DFT results

Calculations on a neutral P vacancy in BaPTe3 (P21/c) (P-rich) with r²SCAN+rVV10 yield an E$_f$ (unrelaxed) of 3.74 eV and a ΔM$_{net}$ of 1 Bohr magnetons.

Calculations on CaAlB$_3$O$_7$ (Pc) with DFT-r2SCAN yield a ρ$_{calc}$ of 3.23 g/cm^3, an E$_{compound}$ − E$_{competing}$ phases of 90 meV atom⁻¹ and a cohesive energy of 6.54 eV per atom. Experimentally, CaAlB3O7 (johachidolite, Cmme) has a density of 3.44 g/cm³.

Calculations on K$_3$PbNp$_3$S$_8$ (R$\bar{3}$m) with r²SCAN+rVV10 yield a partial DOS of Pb 6s states at E$_F$ per eV and Pb atom of 0.00, a partial DOS of Pb 6p states at E$_F$ per eV and Pb atom of 0.019, a partial DOS of Np 6d states at E$_F$ per eV and Np atom of 0.067, a partial DOS of Np 5f states at E$_F$ per eV and Np atom of 1.26 and a partial DOS of S 3p states at E$_F$ per eV and S atom of 0.034.

With r²SCAN+rVV10 with HSE06 band edges, we obtain for C on O's site in SnHPO4 (P21/c) (site 4e at 0.49 0.08 0.77, in equilibrium with the phases into which the crystal would decompose) (remark: further charges may be stable) an E$_f$(q = +2, E$_F$ = E$_{VBM}$) of 2.52 eV, an E$_f$(q = +1, E$_F$ = E$_{VBM}$) of 2.96 eV, an E$_f$(q = 0, E$_F$ = E$_{VBM}$) of 3.52 eV, an E$_f$(q = -1, E$_F$ = E$_{VBM}$) of 5.33 eV and an E$_f$(q = -2, E$_F$ = E$_{VBM}$) of 7.25 eV.

With DFT-r2SCAN, we obtain for YAM (Y$_4$Al$_2$O$_9$) (P2$_1$/c) an elastic constant C$_{44}$ of 72.4 GPa, an elastic constant C$_{55}$ of 73.1 GPa, an elastic constant C$_{66}$ of 81.5 GPa, an elastic constant C$_{15}$ of 10.7 GPa, an elastic constant C$_{25}$ of -0.7 GPa and an elastic constant C$_{35}$ of 5.1 GPa.

With DFT-r2SCAN, we obtain for scrutinyite-type tin dioxide (T = 300 K) a median phonon mean free path for heat conduction of 94 nm, a median heat-carrier speed of 3.3 km/s and a κ-weighted median phonon relaxation time of 26 ps.

With DFT-r2SCAN, we obtain for Ac3MgAlS7 (P63) an Al 3p electron count per atom (filled states) of 1.6, an Ac 6d electron count per atom (filled states) of 1.7, an Ac 5f electron count per atom (filled states) of 0.5, a band center ε_5f − E$_{VBM}$ of occupied Ac states of -2.79 eV, a S 3p electron count per atom (filled states) of 4.8 and a band center ε_3p − E$_{VBM}$ of occupied S states of -1.70 eV.

With r²SCAN+U, we obtain for CsMn(CO$_3$)$_2$ (P$\bar{1}$) a magnitude of the Mn quadrupole coupling constant of 27.1 MHz, a frequency of the uppermost Mn NQR line of 8.06 MHz, a carbon electric field gradient (V$_{zz}$) of 2.86 ×10²¹ V/m² and a quadrupole asymmetry parameter for carbon of 0.34.

Calculations on Tl$_3$TaS$_4$ (I$\bar{4}$3m) with r²SCAN+rVV10 yield a pressure coefficient of the highest-frequency mode of 1.4 cm-1/GPa, a Grüneisen constant of the highest-frequency vibration of 0.09, a min. Grüneisen γ (modes ≥ 50 cm-1) of 0.09 and a B$_0$ of 28 GPa.

Calculations on Zr$_6$ZnIn (P4/mmm) with DFT-r2SCAN yield a perceptual lightness L* of 81, an a* value of 0.00, a CIELAB yellow-blue coordinate b* of 5 and a C* value in CIELAB color space of 5.

Calculations on Co2P3O10 (P-1) with r²SCAN+U yield an elastic constant C$_{44}$ of 33.3 GPa, an elastic constant C$_{55}$ of 30.8 GPa, an elastic constant C$_{66}$ of 22.6 GPa, an elastic constant C$_{14}$ of -3.0 GPa, an elastic constant C$_{15}$ of 14.1 GPa and an elastic constant C$_{16}$ of 5.1 GPa.

With DFT-HSE06, we obtain for Mg$_2$Pb$_3$GeSn$_2$Se$_8$ (C2/m) a calculated bandgap energy of 0.5 eV.

Calculations on Ni$_3$PtSe$_8$ (R$\bar{3}$m) with r²SCAN+rVV10 yield a mean Bader basin volume V$_{Bader}$ of Ni of 10.4 Å³, a mean Bader basin volume V$_{Bader}$ of Pt of 17.2 Å³ and a mean Bader basin volume V$_{Bader}$ of Se of 24.1 Å³.

Calculations on K8I3BrCl4 (R-3m) with r²SCAN shifted to the HSE06 gap with spin–orbit coupling yield a long-wavelength limit of the optical refractive index n$_∞$ of 1.64, an electronic part of the relative permittivity (ε$_{el}$) of 2.68, a 589 nm refractive index of 1.67, a birefringence in the long-wavelength limit of 0.005, a double refraction for 589 nm light of 0.005 and a V$_d$ of 34.

Calculations on neutral $\mathrm{V_{Mn}}$ (8-fold site) in MnFeSi (P3m1) (36-atom supercell) with DFT-r2SCAN (remark: not the ground state; doubtful) yield an avg. 1NN radial relaxation around the defect (+ outward, − inward) of -0.150 Å and a maximum host-atom displacement Δr$_{max}$ of 0.183 Å.

Calculations on cesium cadmium phosphate (CsCdPO$_4$) (P2$_1$) with DFT-r2SCAN yield a largest linear electro-optic coefficient of 1.12 pm/V, a maximum n³r of 5.07 pm/V and a largest n³r divided by the dielectric constant along the field of 0.73 pm/V.

With DFT-r2SCAN, we obtain for Cr2GaC (R-3m) an unscreened plasma frequency of 2.39 eV, a v$_F$,rms of 2.44 ×10⁵ m/s, a resistivity–mean free path product (ρλ) of 24.2 ×10⁻¹⁶ Ω m², a minimum unscreened plasma frequency of 1.47 eV, a Drude plasma energy (maximum over directions) of 2.74 eV and a ρλ along the most favorable axis of 19.4 ×10⁻¹⁶ Ω m².

With DFT-r2SCAN, we obtain for Na2LiZnCl5 (Cmc21) a hull distance of 51 meV atom⁻¹, a cohesive energy of 3.12 eV per atom and a ρ$_{calc}$ of 2.52 g/cm^3.

With DFT-r2SCAN, we obtain for YCoAl2 (Cmmm) a partial DOS of Y 4d states at E$_F$ per eV and Y atom of 0.48, a partial DOS of Co 3d states at E$_F$ per eV and Co atom of 0.53 and a partial DOS of Al 3p states at E$_F$ per eV and Al atom of 0.23.

With DFT-r2SCAN, we obtain for Fe$_2$S$_3$N (C2/m) (ordered C2/m structure with 50% unlike-atom pairs) a heat of formation of -0.2 eV per atom.

Calculations on niobium (Nb) (Fd$\bar{3}$m) with DFT-r2SCAN yield a mean free path l$_e$ of conduction electrons at room temperature of 3.599 nm.

Calculations on Pd2Cu5Al (Pbam) with DFT-r2SCAN yield an interband ε$_2$ at 0.5 eV of 99, an interband ε$_2$ at 0.75 eV of 86, an interband ε$_2$ at 1 eV of 56, an interband ε$_2$ at 1.25 eV of 27, an interband ε$_2$ at 1.5 eV of 17 and an interband ε$_2$ at 2 eV of 12.

With DFT-r2SCAN, we obtain for Ta5Mn4Ru (P4/mmm) a Ta 5d electron count per atom (filled states) of 3.9, an E$_F$-referenced center of mass of the occupied Ta 5d partial DOS of -3.21 eV, a Mn 3d electron count per atom (filled states) of 6.0, an E$_F$-referenced center of mass of the occupied Mn 3d partial DOS of -2.19 eV, a Ru 4d electron count per atom (filled states) of 7.3 and an E$_F$-referenced center of mass of the occupied Ru 4d partial DOS of -3.77 eV.

Calculations on Mg$_2$TiSnO$_6$ (R3) with DFT-r2SCAN yield a Kurtz–Perry effective second-harmonic generation coefficient d$_{KP}$ of 4.31 pm/V, a d$_{max}$ for E(2ω) ∥ E(ω) of 8.35 pm/V and a Miller's ratio of 0.121 pm/V.